DFT results

crystal  symmetry  case  method  remark  result
Ge2As2Te5  P-3m1  -  GW (G0W0 from HSE06)  -  theoretical energy gap 0.52 eV
Sr3CoFe2O9  C2/m  -  r²SCAN+U  -  nearest-neighbour bond length d(Co–O) 1.80 Å; nearest-neighbour bond length d(Fe–O) 1.86 Å; nearest-neighbour bond length d(Sr–O) 2.67 Å
Zn3BeO4  I-42m  -  DFT-r2SCAN  signs depend on the cell's orientation  linear electrooptic coefficient r63 (electronic only) -1.34 pm/V; linear electrooptic coefficient r41 (electronic only) -1.34 pm/V
Al4(P2S6)3  C2  -  r²SCAN+rVV10  -  average frequency weighted by the Al partial VDOS 260 1/cm; average frequency weighted by the P partial VDOS 418 1/cm; average frequency weighted by the S partial VDOS 258 1/cm
(100) MnPdO4 surface  Cmmm  -  DFT-r2SCAN  -  WF 7.13 eV
MgH4C4O6  I222  -  DFT-r2SCAN  -  largest thickness-shear coupling k² 0.7 %; highest transverse thin-film piezoelectric coefficient e31,f 0.12 C m⁻²; largest piezoelectric energy harvesting (PEH) figure of merit 0.37 GPa
alluaudite-type Na2Fe3(PO4)3  -  -  DFT-HSE06  -  theoretical minimum vertical gap between the valence and conduction bands 1.09 eV
Rh2Al8Si  C2/m  -  DFT-r2SCAN  -  DOS(EF) 0.22 per eV per atom
melt-quenched amorphous 48.8Al2O3·27.2MgO·11.2P2O5·12.8SiO2  -  -  r²SCAN+rVV10  a learned potential made the glass  harmonic lattice specific heat CV at 100 K 0.247 J/g·K; harmonic lattice specific heat CV at 150 K 0.417 J/g·K; harmonic lattice specific heat CV at 200 K 0.564 J/g·K; harmonic lattice specific heat CV at 250 K 0.685 J/g·K; harmonic lattice specific heat CV at 300 K 0.782 J/g·K; harmonic lattice specific heat CV at 400 K 0.919 J/g·K
Lu4SiSe3  I4/mmm  -  DFT-r2SCAN  -  mean atomic volume 22.6 Å3/atom
LiSmGe  P-62m  p-type conduction  DFT-HSE06  -  Seebeck coefficient S at T = 600 K and doping concentration 1e+21 cm⁻³ 78 μV/K
RbGeI3  Pnma  -  r²SCAN+rVV10  -  mean atoms-in-molecules (AIM) charge on Rb 0.83 e; mean atoms-in-molecules (AIM) charge on Ge 0.77 e; mean atoms-in-molecules (AIM) charge on I -0.53 e
PuH2CP2O6  C2/m  -  DFT-r2SCAN  -  rms displacement of C along the a axis at 298 K 0.108 Å; rms displacement of C along the b axis at 298 K 0.076 Å; rms displacement of C along c at 298 K 0.088 Å; rms displacement of P along the a axis at 298 K 0.086 Å; rms displacement of P along the b axis at 298 K 0.071 Å; rms displacement of P along c at 298 K 0.076 Å
ScTiIn  Cmcm  -  DFT-r2SCAN  -  shear modulus G 42.0 GPa; Young's modulus of elasticity 107 GPa; Poisson's ratio (μ) 0.28; ρ 5.50 g/cm^3; K 80.5 GPa; universal anisotropic index 0.77
BaZrO3  I4/mcm  +2.25% shear, axes [100] and [001]  evGW@r²SCAN  -  strong optical absorption onset E_onset at 10 μm⁻¹ 6.033 eV; reflectivity R(λ = 589 nm) 12.34 %; index of refraction n for 589 nm light 2.083; optical extinction coefficient at a wavelength of 589 nm 0.000; index of refraction n for 193 nm light 2.750; optical extinction coefficient at a wavelength of 193 nm 0.308
Ba2Sc2O5  P4/mmm  p-type conduction  r²SCAN + spin-orbit coupling  -  Seebeck coefficient S at T = 900 K and doping concentration 1e+18 cm⁻³ 766 μV/K; Seebeck coefficient S at T = 900 K and doping concentration 1e+19 cm⁻³ 568 μV/K; Seebeck coefficient S at T = 900 K and doping concentration 1e+20 cm⁻³ 371 μV/K; Seebeck coefficient S at T = 900 K and doping concentration 1e+21 cm⁻³ 188 μV/K